1. RaSrSTe in #160: r2SCAN meta-GGA elastic Debye temperature 200.9 K
2. Hf2ZnN (11-20) surface in #166, 9.6 Å slab: r2SCAN meta-GGA mean distance to the nearest neighbour 2.320 Å, distance between the film's outermost nuclei 7.963 Å, shortest distance between two atoms 2.070 Å